Computed values

Task: estimate the PET-OMAD-S (machine-learned potential) result for BaLi3 intermetallic in Fm-3m, No. 225 (remark: doubtful: the cell and its end members may not have kept one structure).
Answer: energy of mixing from Ba and Li in the Im-3m structure 96.49 meV/atom